Q: What does HSE06 hybrid DFT give for LuSiNO₂ [Imma, #74]?
A: The cell volume is 186.5 Å³, the number of atoms in the cell is 20 and the volume per atom is 9.324 Å³.